Calculated properties

According to r2SCAN+U, monoclinic NiTl₂Li₃O₆ [C2/m, monoclinic] has a total magnetic moment per atom of 0.00 μ_B/atom.
At the r2SCAN level, orthorhombic Al₆Pt₅La₃ [Pmmn, orthorhombic] shows a La 5d PDOS at EF (states/eV/La atom) of 0.68, a La 4f PDOS at EF (states/eV/La atom) of 0.094, a Pt 5d PDOS at EF (states/eV/Pt atom) of 0.22 and an Al 3p PDOS at EF (states/eV/Al atom) of 0.48.
According to PBEsol, trigonal Zn₃MgSe₃Te [P3m1, trigonal] (biaxially strained by -1% in the (11-20) plane) has a volume of 24.4 Å3/atom.
At the HSE06 + spin-orbit coupling level, conduction-band electrons in rhombohedral La₄Ca₃O₉ [R3, rhombohedral] shows a peak thermoelectric power factor per relaxation time at 300 K of 2.9 ×10¹⁰ W/(m K² s), a peak thermoelectric power factor per relaxation time at 600 K of 7.6 ×10¹⁰ W/(m K² s) and a peak thermoelectric power factor per relaxation time at 900 K of 12 ×10¹⁰ W/(m K² s).